PET-OMAD-S (machine-learned potential) gives Ca2Zn2SiGe (P-6m2) a Hill-averaged shear modulus GH of 42.85 GPa, an aggregate Young's modulus Y (VRH) of 101.7 GPa, an elastic stiffness coefficient c11 of 155.2 GPa, an elastic stiffness coefficient c12 of 29.54 GPa, an elastic stiffness coefficient c13 of 30.16 GPa and an elastic stiffness coefficient c33 of 54.54 GPa.
r2SCAN predicts that HfSn3O8 (P2/m, No. 10) has a D_calc of 7.50 g/cm^3, an E_hull (compound itself excluded from the hull) of 13 meV per atom and a cohesive energy (E_coh) of 5.56 eV per atom.